Simulation summary

Within r2SCAN, WVAgO6 (P-1, triclinic) is found to have a density of 6.25 g/cm³, an energy above competing phases of 12 meV/atom and a cohesive energy of 5.66 eV/atom.
A carbon atom occupying a phosphorus lattice site (CP) in InRbCs2P2 (Ibam, orthorhombic) was studied in r2SCAN+rVV10 with HSE06 band edges, where its unpaired electrons (charge +1) equals 2 and its unpaired electrons (charge 0) equals 1.
Within r2SCAN, YSc2O4 (Cmcm) is found to have a shear modulus of 101 GPa, a Young's modulus of 257 GPa, a Poisson ratio of 0.27, a density of 4.86 g/cm³, a hydrostatic bulk modulus of 184 GPa and a universal anisotropy index of 0.10.
Within r2SCAN, PdTiMg (P4/nmm, tetragonal) is found to have a reflectance (450 nm) of 63 %, a reflectance (550 nm) of 65 %, a reflectance (633 nm) of 60 % and a reflectance (650 nm) of 61 %.
Within r2SCAN, SnZn3La2 (Fmmm, orthorhombic) is found to have a net spin moment (with spin-orbit coupling) of 0.81 μB per formula unit.
Within r2SCAN, CuSbS (Pmn2_1, orthorhombic) is found to have a volume of 19.7 Å³ per atom.
Within HSE06 + SOC, Mo3InSe3 (P6_3/m, hexagonal) is found to have a undoped conductivity over relaxation time (300 K) of 65 ×10¹⁸ per Ω m s, a undoped conductivity over relaxation time (600 K) of 75 ×10¹⁸ per Ω m s and a undoped conductivity over relaxation time (900 K) of 77 ×10¹⁸ per Ω m s.
V2Bi4O11 (Cm, monoclinic) was studied in r2SCAN, where its bulk modulus equals 51 GPa.
IrCoBiO6 (P4_2nm, tetragonal) was studied in r2SCAN+U, where its distance to the next valence band of its spin equals 0.00 eV.
Within r2SCAN+U, AlCrSnO6 (P42nm) is found to have a mean Bader charge (Al) of 2.60 e, a mean Bader charge (Cr) of 2.23 e, a mean Bader charge (Sn) of 2.61 e and a mean Bader charge (O) of -1.24 e.
CuNiCo2 (P4mm, tetragonal) was studied in r2SCAN, where its magnetisation equals 1.15 T and its spin polarisation at Fermi level equals -48 %.
Within r2SCAN, Zn3Cu2Ce (P6/mmm, hexagonal) is found to have a largest atomic moment of 0.89 μB, a magnetisation of 0.00 T, a size of the spin polarisation at Fermi level of 0.00 % and a lead of parallel spins over the best other order of -5 meV per magnetic atom.
Within r2SCAN, SrTaO2N (Cc) is found to have a strongest infrared line of 712 cm-1, a strongest infrared line's intensity of 1859 km/mol, a total infrared intensity of 10179 km/mol and a highest polar longitudinal frequency of 1017 cm-1.
Within vdW-DF2, a sheet of CaPb2O2Cl2 (C2/m) (1 layer) is found to have a cleavage energy of 0.39 J/m².
amorphous Hf46Al29Ta25 oxide was studied in r2SCAN+rVV10 (remark: a learned potential made the glass; this method failed its lab check; its conductivities tend to be low), where its Allen-Feldman thermal conductivity at 300 K equals 0.796 W/(m K) and its thermal diffusivity at 300 K equals 0.323 mm²/s.
Within r2SCAN, Ga4Ag6Ca (P-6m2, hexagonal) is found to have a calculated band gap of 0.00 eV.
Within r2SCAN, CoRu3 (P-6m2) is found to have a rms displacement along one axis at 0 K (Co) of 0.042 Å and a rms displacement along one axis at 0 K (Ru) of 0.030 Å.
GaCu2BSe4 (I-4, tetragonal) was studied in HSE06, where its calculated band gap equals 2.11 eV.
half-Heusler RhScTe was studied in HSE06, where its calculated least direct gap equals 0.99 eV and its calculated band gap with spin-orbit coupling equals 0.91 eV.
A tin atom occupying a bismuth lattice site (SnBi) in ordered BiSbSe0.5Te2.5 (C2/m, monoclinic) (1-in-6 replacement) was studied in r2SCAN+rVV10, where its substitution energy equals 0.33 eV.
Within GW (G₀W₀@HSE06), SnAl2Se (I-42d, tetragonal) (+2% (110) biaxial strain) is found to have a calculated smallest direct gap of 1.722 eV.
Co2Hf3Sc2 (C2/m, monoclinic) was studied in r2SCAN, where its mean Bader charge (Sc) equals 1.33 e, its mean Bader charge (Hf) equals 0.58 e and its mean Bader charge (Co) equals -2.20 e.
119Sn Mössbauer spectroscopy of SnIn5 (R32, rhombohedral) was studied in r2SCAN, where its isomer shift against CaSnO3 or SnO2 (Sn) equals 2.84 mm/s and its quadrupole splitting (Sn) equals 0.04 mm/s.
Within r2SCAN+rVV10, MgRb6Br8 (Fm-3m, cubic) is found to have an electrons per atom (filled shells, Rb 4p) of 6.0, a band centre from the valence band top (filled shells, Rb 4p) of -8.90 eV, an electrons per atom (filled shells, Br 4p) of 5.8 and a band centre from the valence band top (filled shells, Br 4p) of -0.65 eV.
Y2PdPt3Al2 (P3m1) was studied in r2SCAN, where its phonon energy below which half of the resistivity at 77 K lies equals 10 meV.
Within r2SCAN, AuRh3Sc4 (P4/mmm, tetragonal) is found to have a wavelength (dip in reflectance) of 410 nm and a reflectance (dip in reflectance) of 28 %.
InAuCa (Pnma, orthorhombic) was studied in r2SCAN, where its elastic constant (C11) equals 88.1 GPa, its elastic constant (C12) equals 38.3 GPa, its elastic constant (C13) equals 45.8 GPa, its elastic constant (C22) equals 103 GPa, its elastic constant (C23) equals 66.0 GPa and its elastic constant (C33) equals 99.7 GPa.
the Fm-3m PbSe(100)/Fm-3m NaBr(100) heterojunction was studied in r2SCAN+rVV10 with HSE06 band edges, where its valence offset (film less substrate) equals 2.94 eV and its conduction offset (film less substrate) equals -2.09 eV.
Within HSE06, an indium self-interstitial (In_{i}) in In2CaF8 (C2/m, monoclinic) is found to have a transition level above valence band (+3/+1) of 4.54 eV and a transition level below conduction band (+3/+1) of 2.36 eV.
Within r2SCAN, Sr6IrC2N7 (P2_12_12, orthorhombic) is found to have a nearest neighbours (C–N) of 1.23 Å, a nearest neighbours (Ir–N) of 1.94 Å and a nearest neighbours (Sr–N) of 2.54 Å.
ordered Ga0.75Al0.25N (R3m, rhombohedral) was studied in HSE06, where its lattice constant a equals 3.157 Å and its lattice constant c equals 30.94 Å.
Within PBEsol, Sc6Mg2O (Fm-3m, cubic) (at a pressure of 1.5 GPa) is found to have a density of states within about 0.2 eV of the Fermi level of 1.056 states/eV per atom.